Simulation summary

Ba2GaSiP (space group No. 11); HSE06; calculated Eg: 0.40 eV